DFT results

[r²SCAN] YMg₂Au₂Ga₂ (#166): nearest-neighbour bond length d(Au–Ga) = 2.58 Å, nearest-neighbour bond length d(Mg–Au) = 2.83 Å, nearest-neighbour bond length d(Y–Ga) = 3.09 Å
[r2SCAN+rVV10] C₁₆H₁₄N₂O (#11): nearest-neighbour bond length d(C–H) = 1.08 Å, nearest-neighbour bond length d(C–O) = 1.22 Å, nearest-neighbour bond length d(C–N) = 1.28 Å, C–C nearest-neighbor distance = 1.38 Å
[r2SCAN+U] CsEuMnO₃ (#63): nearest-neighbour bond length d(Mn–O) = 1.95 Å, nearest-neighbour bond length d(Eu–O) = 2.36 Å, nearest-neighbour bond length d(Cs–O) = 3.20 Å
[r²SCAN] AgAuO₂ (#98): nearest-neighbour bond length d(Au–O) = 2.05 Å, nearest-neighbour bond length d(Ag–O) = 2.23 Å
[r2SCAN+U] Li₂VCl₄ (#65): nearest-neighbour bond length d(V–Cl) = 2.49 Å, nearest-neighbour bond length d(Li–Cl) = 2.56 Å
[r²SCAN] Li3Pt2P (I41/amd): nearest-neighbour bond length d(Li–Pt) = 2.48 Å, nearest-neighbour bond length d(Pt–P) = 2.48 Å, Li–Li nearest-neighbor distance = 2.56 Å
[r²SCAN] YScNi₂ (#225): nearest-neighbour bond length d(Sc–Ni) = 2.83 Å, nearest-neighbour bond length d(Y–Ni) = 2.83 Å
[r²SCAN] Ca₃ZnPu₂N₆ (#12): nearest-neighbour bond length d(Pu–N) = 1.93 Å, nearest-neighbour bond length d(Zn–N) = 1.97 Å, nearest-neighbour bond length d(Ca–N) = 2.39 Å
[r2SCAN+rVV10] Ba₂Au₄InBi₃ (#115): nearest-neighbour bond length d(Au–Bi) = 2.79 Å, nearest-neighbour bond length d(Au–In) = 2.85 Å, nearest-neighbour bond length d(Ba–Au) = 3.66 Å
[r²SCAN] V5Fe6Zn (Immm): nearest-neighbour bond length d(V–Fe) = 2.50 Å, nearest-neighbour bond length d(Fe–Zn) = 2.58 Å
[r²SCAN] RbPt(PO₄)₂ (#147): nearest-neighbour bond length d(P–O) = 1.49 Å, nearest-neighbour bond length d(Pt–O) = 1.97 Å, nearest-neighbour bond length d(Rb–O) = 2.99 Å
[r²SCAN] La₄AgAl (#11): nearest-neighbour bond length d(La–Ag) = 2.95 Å, nearest-neighbour bond length d(La–Al) = 3.23 Å
[r²SCAN] Ti₂MnPt₂CuGa₂ (#115): nearest-neighbour bond length d(Ti–Cu) = 2.64 Å, nearest-neighbour bond length d(Ti–Pt) = 2.64 Å, nearest-neighbour bond length d(Pt–Ga) = 2.65 Å, nearest-neighbour bond length d(Mn–Ga) = 2.67 Å
[r2SCAN+rVV10] K₃Sr₂PaTe₆ (#12): nearest-neighbour bond length d(Pa–Te) = 3.03 Å, nearest-neighbour bond length d(Sr–Te) = 3.31 Å, nearest-neighbour bond length d(K–Te) = 3.45 Å
[r²SCAN] BaAs₂O₆ (#162): nearest-neighbour bond length d(As–O) = 1.84 Å, nearest-neighbour bond length d(Ba–O) = 2.68 Å
[r²SCAN] Pr5Mg41 (I4/m): Mg–Mg nearest-neighbor distance = 2.87 Å, nearest-neighbour bond length d(Pr–Mg) = 3.41 Å